Calculated properties

HSE06 run on ZrWS2Te2 (P3m1), at 2 GPa finished: theoretical Eg = 0.00 eV
r2SCAN+SOC run on Ca3Al2As4 (#15) finished: undoped Seebeck coefficient along the best-conducting direction at 900 K = 450 μV/K, Seebeck coefficient S of the undoped material at 900 K along the axis of second-highest conductivity = 187 μV/K, intrinsic Seebeck coefficient along the least conductive principal axis at 900 K = 15 μV/K
r²SCAN run on MgVO(AsO4) (#19), absolute temperature 300 K finished: size of cubic forces relative to harmonic forces in per cent for classical thermal motion = 16, % of heat-carrying phonon scattering from 4ph processes = 20, tunnelling contribution as a percentage of thermal conductivity = 35
r²SCAN run on Rb5ScO4 (Pmmn) finished: effective mass of holes in the a direction = 3.9 m₀, mh* along c = 4.4 m₀, effective mass of holes in the b direction = 7.3 m₀